Calculated properties

Hg$_{7}$Se$_{2}$Te$_{5}$ in R3m
functional: r²SCAN
formation energy from the elements: -0.20 eV/atom

Na2Ga2As3 in P21/c
functional: r²SCAN
formation energy from the elements: -0.53 eV/atom

CmSi$_{2}$ in I4$_{1}$/amd
functional: r²SCAN
formation energy from the elements: -0.55 eV/atom

MgN$_{5}$Ti$_{4}$ in Immm
functional: r²SCAN
formation energy from the elements: -1.80 eV/atom

Ba$_{2}$ClN in R$\bar{3}$m
functional: RPA@r2SCAN
formation energy from the elements: -1.55 eV/atom

Be$_{3}$OTi in P3
functional: r²SCAN
formation energy from the elements: -1.26 eV/atom

δ-MoN in P6$_{3}$mc
functional: r2SCAN+D4
formation energy from the elements: -0.59 eV/atom
observed: MoN (phase not stated): formation enthalpy = -17 kcal/mol

BaV2P2 in I4/mmm
functional: r2SCAN+SOC
formation energy from the elements: -0.99 eV/atom

CoZn$_{5}$Zr in P4/mmm
functional: r²SCAN
formation energy from the elements: -0.13 eV/atom

Zr6Zn23C in Fm-3m
functional: r²SCAN
formation energy from the elements: -0.36 eV/atom

AsCaInO$_{5}$ in P$\bar{1}$
functional: r2SCAN+U+rVV10
formation energy from the elements: -2.18 eV/atom

ErCd in Pm-3m
functional: r²SCAN
formation energy from the elements: -0.38 eV/atom

CaH$_{2}$S$_{2}$ in P$\bar{3}$m1
functional: r2SCAN+rVV10
formation energy from the elements: -1.05 eV/atom

H$_{7}$LaNi$_{5}$ in P6$_{3}$mc
functional: r²SCAN
formation energy from the elements: -0.24 eV/atom

BaNNbO$_{2}$ in P4mm
functional: r²SCAN
formation energy from the elements: -2.58 eV/atom

ClN$_{12}$P$_{6}$Zn$_{3}$ in R3m
functional: r²SCAN
formation energy from the elements: -0.56 eV/atom

AlLaZn in Imm2
functional: HSE06
formation energy from the elements: -0.50 eV/atom

BaAgAu2 in R-3m
functional: r²SCAN
formation energy from the elements: -0.55 eV/atom

Li$_{3}$O$_{10}$Ti$_{2}$V$_{3}$ in P$\bar{1}$
functional: r2SCAN+U
formation energy from the elements: -2.72 eV/atom

CuNi$_{14}$Zn in Amm2
functional: r²SCAN
formation energy from the elements: 0.00 eV/atom

Ca2Mg5Si8O22(OH)2 in C2/m
functional: RPBE
formation energy from the elements: -2.58 eV/atom
observed: formation enthalpy = -12359 kJ/mol, or -3.1242 eV/atom (tremolite, 298 K)

Cl$_{4}$Cs$_{2}$Zn in I4/mmm
functional: HSE06
formation energy from the elements: -1.77 eV/atom
observed: Cl4Cs2Zn (Pnma): formation enthalpy = -1340.5 kJ/mol, or -1.9847 eV/atom (298.2 K, solution calorimetry)

As$_{4}$Ba$_{3}$Zn$_{2}$ in C2/m
functional: r²SCAN
formation energy from the elements: -1.05 eV/atom

AlC$_{2}$InMo$_{4}$ in P$\bar{6}$m2
functional: r²SCAN
formation energy from the elements: -0.09 eV/atom

KSi2P3 in C2/c
functional: MS2
formation energy from the elements: -0.41 eV/atom

Mg$_{2}$Sc$_{3}$Zr in P4/mmm
functional: r²SCAN
formation energy from the elements: -0.03 eV/atom

Hf36RhSn18P17 in P-3m1
functional: r²SCAN
formation energy from the elements: -0.85 eV/atom

Hf$_{2}$Mn$_{3}$Mo in P6$_{3}$/mmc
functional: r²SCAN
formation energy from the elements: -0.15 eV/atom

AlCa$_{2}$N$_{4}$ in I4/mmm
functional: SevenNet-0 (machine-learned potential)
formation energy from the elements: 0.04 eV/atom

O$_{12}$Tm$_{5}$V$_{2}$ in C2/m
functional: r2SCAN+U
formation energy from the elements: -3.60 eV/atom

Co$_{3}$CuZr$_{8}$ in C222
functional: r²SCAN
formation energy from the elements: -0.14 eV/atom

Ni4AgSb in C2/m
functional: r²SCAN
formation energy from the elements: 0.11 eV/atom